| Crystal | Symmetry | System | Method | Cubic forces at classical thermal displacements percent of harmonic | Four phonon percent of heat carrying phonons scattering | Tunnelling percent of conductivity |
|---|---|---|---|---|---|---|
| ordered Ge0.75Si0.25 | P-4m2, #115 | absolute temperature 300 K | r2SCAN | 14 | 7 | 0.00 |